formula  space group  functional  result
MgZnGeO₄  P4₁22  HSE06 hybrid DFT  total magnetic moment per formula unit 0.00 μB
PaOF₃  R3̄c  r2SCAN meta-GGA  magnetic moment 0.00 μB/formula unit